Computed values

Formula	Symmetry	Case	Theory	Remark	Result
SrSi7N10	Pc, no. 7	Si_i, at the defect's most favorable μ limit	r²SCAN with HSE06 band edges	-	E_form at the VBM (q = +4) -3.37 eV; E_form at the VBM (q = +3) -2.95 eV; E_form at the VBM (q = +2) -1.87 eV; E_form at the VBM (q = +1) 0.93 eV; E_form at the VBM (q = 0) 4.52 eV; E_form at the VBM (q = -1) 9.03 eV
Au3NbTe4	P-43m, no. 215	Co_Nb, at the defect's most favorable μ limit	r²SCAN+rVV10 with HSE06 band edges	-	E_form at the VBM (q = +3) 3.08 eV; E_form at the VBM (q = +2) 2.54 eV; E_form at the VBM (q = +1) 2.37 eV; E_form at the VBM (q = 0) 2.22 eV; E_form at the VBM (q = -1) 2.53 eV; E_form at the VBM (q = -2) 3.63 eV
CdBeSe2	Pna2_1, no. 33	In_Cd, at the defect's most favorable μ limit	r²SCAN with HSE06 band edges	-	E_form at the VBM (q = +1) -1.21 eV; E_form at the VBM (q = -1) 3.57 eV
Ba2GeSb4S10	P4_2/mbc, no. 135	V_Ba, at the defect's most favorable μ limit	r²SCAN+rVV10 with HSE06 band edges	-	E_form at the VBM (q = +2) 0.59 eV; E_form at the VBM (q = -2) 2.69 eV
holmium(III) arsenate	I4_1/amd, no. 141	N_O, at the defect's most favorable μ limit	r²SCAN with HSE06 band edges	-	E_form at the VBM (q = +2) 1.08 eV; E_form at the VBM (q = +1) 1.99 eV; E_form at the VBM (q = 0) 3.51 eV; E_form at the VBM (q = -1) 6.45 eV
calcium selenate	I4_1/a, no. 88	H_i, equilibrated with the crystal's decomposition phases	r²SCAN with HSE06 band edges	-	E_form at the VBM (q = +1) -1.45 eV; E_form at the VBM (q = 0) 1.79 eV; E_form at the VBM (q = -1) 5.19 eV
baddeleyite-type niobium(V) oxynitride	P2_1/c, no. 14	V_N, equilibrated with the crystal's decomposition phases	r²SCAN with HSE06 band edges	further charges may be stable	E_form at the VBM (q = +3) -4.29 eV; E_form at the VBM (q = +2) -2.80 eV; E_form at the VBM (q = +1) -1.34 eV
Cs3Y(PO4)2	P2_1, no. 4	V_O, Wyck. 2a, frac. coords. 0.43 0.32 0.99, most defect-favoring growth limit	r²SCAN with HSE06 band edges	further charges may be stable	E_form at the VBM (q = +2) -4.67 eV; E_form at the VBM (q = +1) -1.78 eV; E_form at the VBM (q = 0) 0.82 eV
aluminium tetraoxycarbide	Cmc2_1, no. 36	C_i, at the defect's most favorable μ limit	r²SCAN with HSE06 band edges	-	E_form at the VBM (q = +2) -0.47 eV; E_form at the VBM (q = +1) 1.46 eV; E_form at the VBM (q = 0) 4.34 eV; E_form at the VBM (q = -1) 8.80 eV; E_form at the VBM (q = -2) 13.68 eV
Ca4SiN4	P2_1/c, no. 14	N_i, at the defect's most favorable μ limit	r²SCAN with HSE06 band edges	further charges may be stable	E_form at the VBM (q = -3) 8.40 eV
M'-yttrium orthotantalate	P2/c, no. 13	Ta_Y, at the defect's most favorable μ limit	r²SCAN with HSE06 band edges	-	E_form at the VBM (q = +2) -6.75 eV; E_form at the VBM (q = +1) -2.75 eV; E_form at the VBM (q = 0) 2.05 eV; E_form at the VBM (q = -1) 6.99 eV; E_form at the VBM (q = -2) 12.07 eV; E_form at the VBM (q = -3) 17.61 eV
K2GeAs2	Ibam	K vacancy, in the growth that favours it most	r²SCAN+rVV10 with HSE06 band edges	further charges may be stable	E_form at the VBM (q = 0) 1.36 eV; E_form at the VBM (q = -1) 1.63 eV
C40 chromium disilicide	-	Ga_Si, at the defect's most favorable μ limit	r²SCAN with HSE06 band edges	further charges may be stable	E_form at the VBM (q = -1) 0.81 eV
stannite CZGeS	I-42m, no. 121	N_S, at the defect's most favorable μ limit	r²SCAN with HSE06 band edges	-	E_form at the VBM (q = 0) 2.40 eV; E_form at the VBM (q = -1) 3.15 eV
In3AlO6	R-3, no. 148	V_O, Wyckoff site 18f, x = 0.02, y = 0.2, z = 0.4, optimal growth conditions for forming this defect	r²SCAN with HSE06 band edges	-	E_form at the VBM (q = +2) -3.85 eV; E_form at the VBM (q = 0) 1.52 eV
Li3TlTiS4	P-43m	F on S's site, in the growth that favours it most	r²SCAN+rVV10 with HSE06 band edges	-	E_form at the VBM (q = +1) -0.66 eV; E_form at the VBM (q = 0) 2.01 eV; E_form at the VBM (q = -1) 5.49 eV
In2MoO6	P4_2/mnm, no. 136	V_Mo, at the defect's most favorable μ limit	r²SCAN with HSE06 band edges	further charges may be stable	E_form at the VBM (q = -2) 12.50 eV; E_form at the VBM (q = -4) 14.81 eV; E_form at the VBM (q = -5) 16.39 eV; E_form at the VBM (q = -6) 18.31 eV
La2Ag2O2TeSe	P4mm, no. 99	N_Se, at the defect's most favorable μ limit	r²SCAN with HSE06 band edges	further charges may be stable	E_form at the VBM (q = 0) 4.84 eV; E_form at the VBM (q = -1) 5.19 eV
Sb2TeSe2	R-3m, no. 166	V_Te, at the defect's most favorable μ limit	r²SCAN+rVV10 with HSE06 band edges	further charges may be stable	E_form at the VBM (q = +2) 0.36 eV; E_form at the VBM (q = 0) 1.06 eV
Ba3Sc4O9	R-3m, no. 166	V_Ba, 6c site at fractional coordinates (0, 0, 0.42), growth optimized for forming this defect	r²SCAN with HSE06 band edges	-	E_form at the VBM (q = +2) 2.91 eV; E_form at the VBM (q = +1) 3.14 eV; E_form at the VBM (q = 0) 3.50 eV; E_form at the VBM (q = -1) 4.02 eV; E_form at the VBM (q = -2) 4.71 eV
molybdenum sulfoselenide	P-6m2, no. 187	Pm_Mo, Wyck. 1a, frac. coords. 0 0 0, most defect-favoring growth limit	r²SCAN+rVV10 with HSE06 band edges	further charges may be stable	E_form at the VBM (q = 0) 4.43 eV; E_form at the VBM (q = -1) 4.51 eV
monoclinic fergusonite lutetium orthoniobate	-	V_Lu, at the defect's most favorable μ limit	r²SCAN with HSE06 band edges	further charges may be stable	E_form at the VBM (q = +2) 3.77 eV; E_form at the VBM (q = +1) 4.89 eV; E_form at the VBM (q = 0) 6.09 eV; E_form at the VBM (q = -1) 7.39 eV; E_form at the VBM (q = -3) 10.05 eV
NaVO2F2	P2_1, no. 4	F_i, at the defect's most favorable μ limit	r²SCAN with HSE06 band edges	-	E_form at the VBM (q = 0) 2.97 eV; E_form at the VBM (q = -1) 4.55 eV
barium fluorogermanate	R-3m, no. 166	As_Ge, at the defect's most favorable μ limit	r²SCAN with HSE06 band edges	-	E_form at the VBM (q = +1) -4.37 eV; E_form at the VBM (q = 0) 1.06 eV; E_form at the VBM (q = -1) 6.13 eV
Ta2O5	Cm	F on O's site, site 4b at 0.43 0.27 0.38, in the growth that favours it most	r²SCAN with HSE06 band edges	further charges may be stable	E_form at the VBM (q = +1) -1.90 eV
Ba2CaBi2	Cmc2_1, no. 36	Te_Bi, Wyck. 4a, frac. coords. 0 0.18 0.74, most defect-favoring growth limit	r²SCAN+rVV10 with HSE06 band edges	-	E_form at the VBM (q = +1) -0.07 eV; E_form at the VBM (q = 0) 1.27 eV
NdBi2O4I	P4/mmm, no. 123	O_I, at the defect's most favorable μ limit	r²SCAN with HSE06 band edges	-	E_form at the VBM (q = +1) 0.65 eV; E_form at the VBM (q = -1) 2.41 eV
Mg2GaSbN4	Pmn21	Ga on Mg's site, in equilibrium with the phases into which the crystal would decompose	r²SCAN with HSE06 band edges	further charges may be stable	E_form at the VBM (q = +1) -1.32 eV; E_form at the VBM (q = 0) 1.29 eV
Ba2CaTeO6	Fm-3m, no. 225	Sb_Te, at the defect's most favorable μ limit	r²SCAN with HSE06 band edges	-	E_form at the VBM (q = +1) 0.43 eV; E_form at the VBM (q = 0) 0.45 eV; E_form at the VBM (q = -1) 1.54 eV
GaPSeS3	P1, no. 1	Se_Ga, at the defect's most favorable μ limit	r²SCAN with HSE06 band edges	-	E_form at the VBM (q = +3) 1.10 eV; E_form at the VBM (q = +2) 0.94 eV; E_form at the VBM (q = +1) 0.80 eV; E_form at the VBM (q = 0) 1.79 eV; E_form at the VBM (q = -1) 3.30 eV
SrAl4O7	C2/c	Sr vacancy, in the growth that favours it most	r²SCAN with HSE06 band edges	further charges may be stable	E_form at the VBM (q = -1) 6.33 eV; E_form at the VBM (q = -2) 7.88 eV
Hf3ZrS8	R-3m	interstitial Zr, in the growth that favours it most	r²SCAN+rVV10 with HSE06 band edges	further charges may be stable	E_form at the VBM (q = +4) -4.07 eV; E_form at the VBM (q = +3) -3.15 eV; E_form at the VBM (q = +2) -2.06 eV; E_form at the VBM (q = +1) -0.79 eV